Calculated properties

PET-MAD-S 1.6+D3(BJ) (machine-learned potential) run on LiYCl4 (space group C2/m) finished: G_VRH = 10.15 GPa, Young's modulus (Voigt–Reuss–Hill average) = 25.61 GPa, Poisson's ratio from the Hill-averaged bulk and shear moduli = 0.262